First-principles data

Calculations on CaLaPt5Ge2 in P4/mmm, No. 123 with r²SCAN yield a formation energy from the elements of -0.9 eV per atom.
Calculations on Y6AlSb2 in P-62m, No. 189 with r2SCAN+rVV10 yield a formation energy from the elements of -0.8 eV per atom.
Calculations on MnFePt4Ni4 in P2/m, No. 10 with OFR2 (remark: not the ground state; doubtful: it includes the strain energy of another functional's geometry) yield a formation energy from the elements of 0.0 eV per atom.
Calculations on LiAgPb2Br6 in R3, No. 146 with MACE-MPA-0 (machine-learned potential) yield a formation energy from the elements of -1.1 eV per atom.
Measurements on SrSe (Fm-3m) find a formation enthalpy of -385.8 kJ/mol, or -1.999 eV/atom (298 K). With LAK, we obtain for rock-salt SrSe a formation energy from the elements of -2.3 eV per atom.
Calculations on In5P2As2Sb in R3m, No. 160 with PBEsol yield a formation energy from the elements of -0.1 eV per atom.
Calculations on Ca4PSe2Cl in I4/mmm with BLYP yield a formation energy from the elements of -2.0 eV per atom.
With r2SCAN+U, we obtain for Sr3LaMnCrO8 in Amm2, No. 38 a formation energy from the elements of -3.0 eV per atom.
With r²SCAN, we obtain for YV4Fe8 in I4/mmm, No. 139 a formation energy from the elements of 0.0 eV per atom.
With r²SCAN, we obtain for Sr3PdPt8 in R-3m, No. 166 a formation energy from the elements of -0.7 eV per atom.
Calculations on Ag6SeCl12 in R-3, No. 148 with r2SCAN+rVV10 yield a formation energy from the elements of -0.6 eV per atom.
With r2SCAN+U+rVV10, we obtain for CsFePuCl6 in C2 a formation energy from the elements of -2.0 eV per atom.
Calculations on Cu2Au4Zn5 in P2/m, No. 10 with r²SCAN yield a formation energy from the elements of -0.1 eV per atom.
Calculations on YAl2N3 in Cmc21, No. 36 with r²SCAN yield a formation energy from the elements of -1.6 eV per atom.
Calculations on InSbS in Cm, No. 8 with r2SCAN+rVV10 yield a formation energy from the elements of -0.4 eV per atom.
With r2SCAN+rVV10, we obtain for Cs2Zn5(HPO4)6·4H2O in P-1, No. 2 a formation energy from the elements of -1.8 eV per atom.
With HSE06, we obtain for NaAuO2 in C2/m (remark: doubtful: it includes the strain energy of another functional's geometry) a formation energy from the elements of -0.7 eV per atom.
With optB86b-vdW, we obtain for Rb2Sn2PSb in P3m1, No. 156 (remark: doubtful: it includes the strain energy of another functional's geometry) a formation energy from the elements of -0.4 eV per atom.
Calculations on WNbGe2Si2 in Cm with optB88-vdW (remark: doubtful: it includes the strain energy of another functional's geometry) yield a formation energy from the elements of -0.1 eV per atom.
Calculations on V2NiPt8 in Immm, No. 71 with r²SCAN yield a formation energy from the elements of -0.3 eV per atom.
With HSE06, we obtain for chalcopyrite MgGeSb2 a formation energy from the elements of -0.1 eV per atom.
Calculations on TaNb2Mo5 in I4/mmm, No. 139 with r2SCAN+SOC yield a formation energy from the elements of -0.1 eV per atom.
With MACE-MPA-0 (machine-learned potential), we obtain for Ca2OsO6 in P-3 a formation energy from the elements of -2.0 eV per atom.
Calculations on RbLiCdTe2 in I-4m2, No. 119 with r²SCAN yield a formation energy from the elements of -1.0 eV per atom.
With r²SCAN, we obtain for Tc2IrN in P-6m2, No. 187 a formation energy from the elements of -0.2 eV per atom.
When AgAsSe2 (phase not stated) is measured, the formation enthalpy is -54.4 kJ/mol, or -0.141 eV/atom (298 K, EMF). With HSE06, we obtain for AgAsSe2 in R3m a formation energy from the elements of -0.1 eV per atom.
Calculations on Sc3HfIn in P21/m, No. 11 with r²SCAN yield a formation energy from the elements of -0.2 eV per atom.
Calculations on SmIr2Ge2 in I4/mmm with TM (remark: doubtful: the cell isn't fully relaxed) yield a formation energy from the elements of -0.8 eV per atom.
With r²SCAN, we obtain for Ba2ZrNbO6 in P-6m2, No. 187 a formation energy from the elements of -3.2 eV per atom.
Calculations on Li4PdSnO6 in C2, No. 5 with r²SCAN yield a formation energy from the elements of -1.8 eV per atom.
Calculations on Ti5Rh in P4/mmm with LDA (remark: doubtful: it includes the strain energy of another functional's geometry) yield a formation energy from the elements of -0.3 eV per atom.
With PBEsol, we obtain for Cs3La3TeS5 in Cm, No. 8 a formation energy from the elements of -1.8 eV per atom.